## Y4AlGaSn4 (space group Pmmm), 1 + 1 superlattice
HSE06 results
computed electronic band gap: 0.0 eV

## monoclinic Nb2PbO6 (space group C2/c, #15)
evGW0@r²SCAN results
computed electronic band gap: 4.4 eV